- TaNbMoRh (F$\bar{4}$3m), neutral $\mathrm{V_{Rh}}$ defect, supercell size: 32 atoms, reference: pure elements: HSE06 hybrid DFT (remark: doubtful: it includes the strain energy of another functional's geometry) defect formation energy 2.96 eV
- hexagonal Nb$_{2}$AlC(10$\bar{1}$0)/rhombohedral BaSiF$_{6}$(11$\bar{2}$0): r2SCAN+rVV10 shortest distance across 2.18 Å, interface dipole 0.916 eV
- europium polonide (Fm$\bar{3}$m): r2SCAN+rVV10 net moment 3.50 μB/atom
- BaLaCuRuO$_{6}$ (P1): r2SCAN meta-GGA energy above hull 34 meV/atom, cohesive energy 5.48 eV/atom, density 7.02 g/cm³
- SnSb2O6 (C2/c): r2SCAN meta-GGA (remark: doubtful: two programs disagree under PBEsol) shortest distance from O to its first shell of neighbours 1.908 Å
- ScZrNiCu (Amm2): r2SCAN meta-GGA nearest neighbours (Ni–Cu) 2.61 Å, nearest neighbours (Zr–Ni) 2.68 Å, nearest neighbours (Sc–Cu) 2.70 Å
- nickel germanide (C2/m): r2SCAN meta-GGA shear modulus 67.2 GPa, Young's modulus 176 GPa, Poisson ratio 0.31, density 8.22 g/cm³, hydrostatic bulk modulus 147 GPa, universal anisotropy index 0.52
- TiAu$_{2}$Ga (P4/mmm), neutral $\mathrm{V_{Au}}$ defect, supercell of 32 atoms: DFT (PBEsol) mean outward shift of the defect site's first shell of neighbours -0.061 Å, largest shift of a host atom 0.307 Å
- Fe$_{4}$NiPd$_{2}$Pt$_{2}$ (C2/m): r2SCAN meta-GGA resistivity times mean free path along worst axis 16.1 ×10⁻¹⁶ Ω m², spin polarisation of current 70 %
- titanium pyrophosphate (P2$_{1}$/c): r2SCAN meta-GGA electron mass (along b) 4.2 m_e, electron mass (along c) 5.4 m_e, electron mass (normal to the bc plane) 9.8 m_e
- In$_{3}$Ga$_{2}$AsBi$_{4}$ (Imm2): PET-MAD-S 1.6 (machine-learned potential) (remark: metallic, and in good metals electrons carry most of the heat; the lattice part leaves out scattering by electrons, so may be too high) lowest optical phonon at the zone centre (negative if imaginary) 30.70 cm⁻¹, mean lattice thermal conductivity at 300 K 6.029 W/(m K), mean lattice thermal conductivity at 300 K with a single isotope of each element 6.041 W/(m K)
- CaBi$_{2}$RuO$_{8}$ (P2/m): r2SCAN meta-GGA bulk over shear modulus 2.10, longitudinal sound speed 5.57 km/s, transverse sound speed 3.01 km/s, mean sound speed 3.36 km/s, Debye temperature 421 K, minimum lattice thermal conductivity 1.1 W/(m K)
- Ca3Co(CN)3 (P63/m), at 300 K: r2SCAN meta-GGA isochoric heat capacity 1.98 MJ/(m³ K)
- Ga$_{4}$GeSb$_{2}$Te (I$\bar{4}$): DD-RSH-CAM with spin-orbit coupling computed excess of the least direct gap over the band gap by DD-RSH-CAM 0.00 eV
- Bi$_{4}$CdSe$_{7}$ (P$\bar{3}$m1): HSE06+D3 computed band gap 0.68 eV
- Na$_{2}$LiAgI$_{4}$ (Pmn2$_{1}$): r2SCAN+rVV10 energy above hull 71 meV/atom, cohesive energy 2.68 eV/atom, density 3.66 g/cm³, formation energy with spin-orbit coupling -1.059 eV/atom
- Mg$_{14}$MnGa (P$\bar{6}$m2), neutral $\mathrm{Mn_{Mg}}$ defect (next to 12 Mg), supercell of 48 atoms: PBEsol+DMFT largest lasting moment of a d shell in the paramagnet 3.394 μB, largest instantaneous moment of a d shell 3.498 μB
- Sc3CuAu2 (P4/mmm): r2SCAN meta-GGA permittivity at 633 nm (ε1) -3.3, permittivity at 633 nm (ε2) 6.3
- Cu$_{3}$Nb$_{2}$N$_{3}$S (Amm2): r2SCAN+rVV10 net moment 0.00 μB/atom
- Cd$_{3}$(TeO$_{3}$)$_{2}$Br$_{2}$ (C2/m): HSE06 hybrid DFT computed band gap 3.77 eV
- InSnBi (R3m): r2SCAN with the coupling to phonons Sommerfeld coefficient γ in r2SCAN 9.81 mJ/(mol K²)
- platinum monogermanide (P6$_{3}$/mmc), same cell size and shape as ZrGe: HSE06 hybrid DFT (remark: doubtful) mean Fermi velocity 8.787 10⁵ m/s
- Fe3(BO3)2 (Pnnm): r2SCAN+U volume 9.9 Å³/atom
- Sr$_{2}$CoIn$_{2}$O$_{6}$ (C2/m): WC net moment 0.28 μB/atom